formula, symmetry, functional, remark, formation energy [eV/atom]
GaIn2Cu3O6, C2/m, DFT (LDA), doubtful: it includes the strain energy of another functional's geometry, -1.4